Computed values

| Compound | Space group | Case | Functional | Remark | Result |
|---|---|---|---|---|---|
| Pd5LaSi2 | Immm | - | DFT-r2SCAN | - | absorption cross section per particle volume (C_abs/V) for a small sphere immersed in water, 400 to 700 nm 19 μm²/μm³; absorption cross section per particle volume (C_abs/V) for a small sphere immersed in water, 700 to 1350 nm 5.1 μm²/μm³ |
| Al8Hf3Sc | P3m1 | neutral scandium-on-hafnium antisite (next to 12 Al, 3 Hf and 1 Sc), supercell size: 36 atoms, reference: pure elements | DFT-PBEsol | - | formation energy 0.02 eV |
| ZnAl2Te4 | P-42c | - | DFT-HSE06 | - | magnetic moment 0.00 μB/atom |
| CoNi5 | C2/m | - | DFT-r2SCAN | - | intraband plasma frequency 6.56 eV; square root of the mean-square Fermi velocity 4.23 ×10⁵ m/s; resistivity–mean free path product (ρλ) 6.38 ×10⁻¹⁶ Ω m²; lowest Drude plasma frequency 6.00 eV; plasma frequency along the direction where it is highest 7.13 eV; resistivity scaling figure of merit ρλ for the best axis 5.05 ×10⁻¹⁶ Ω m² |
| BiB2O4F | P3_2 | absolute temperature 600 K | DFT-r2SCAN | - | intragranular κ_lat along the a axis (grain size 100 nm) 1.2 W/(m K); κ_L along b in a single 100 nm grain 1.2 W/(m K); c-axis lattice thermal conductivity of a single 100 nm grain 2.1 W/(m K) |
| BaSrZn2Sn2 | P-3m1 | - | DFT-r2SCAN | - | D(E_F) with spin-orbit interaction 0.17 per eV per atom |
| PrRu2B2 | Fddd | - | DFT-r2SCAN | - | bulk modulus B 183 GPa |
| VCaO2 | C2/m | temperature: 300 | DFT-HSE06 | without scattering by spins | maximum directional lattice thermal conductivity κ_lat at T = 300 K (BTE with HSE06 force constants) 22.42 W/(m K); isotropic average of κ_l at 300 K in the absence of isotopic disorder (HSE06 Boltzmann transport calculation) 19.11 W/(m K); lattice thermal conductivity κ_a at 300 K (Boltzmann transport, HSE06 hybrid functional) 18.25 W/(m K); HSE06 phonon thermal conductivity in the b direction at 300 K from Boltzmann transport theory 18.68 W/(m K); c-axis lattice thermal conductivity at 300 K from the Boltzmann transport equation with HSE06 21.74 W/(m K) |
| AlPd3 | Cmmm | constrained to the Ni3Al lattice | DFT (LDA) | doubtful | average Fermi velocity 5.202 10⁵ m/s |
| SnNi4Ca2Sb3 | P-4m2 | - | DFT-r2SCAN | - | Re(ε) at 633 nm -2.5; imaginary part of the relative permittivity at 633 nm 9.4 |
| Zn2MgLaSi2 | P-3m1 | - | DFT-r2SCAN | - | theoretical band gap 0.00 eV |
| SiSb4S7 | P-3m1 | - | PET-MAD-S 1.6 (machine-learned potential) | doubtful: it includes the strain energy of another functional's geometry | formation energy -0.19 eV atom⁻¹ |
| Au5MgAs | P4/mmm | neutral missing arsenic atom, 28 atoms per supercell | DFT-r2SCAN | doubtful | DOS within ~0.4 eV of E_F 0.309 states/eV per atom |
| In3ZnAsTe4 | P1 | - | r2SCAN+rVV10 | - | energy spacing of the two uppermost valence bands 0.01 eV |
| Ga4Pt2ScY | Amm2 | - | DFT-r2SCAN | - | unscreened free-electron (Drude) plasma energy 4.26 eV; lowest principal unscreened plasma frequency 3.65 eV; lowest volume plasmon energy E_p 14.47 eV; solar absorptance α_s (opaque) 44 %; VLT (10 nm film) 23 %; spectral width of the hyperbolic regime 0.00 eV |
| LaAl3Te6 | P4/ncc | - | r2SCAN+rVV10 | - | volume per atom 33.2 Å^3/atom |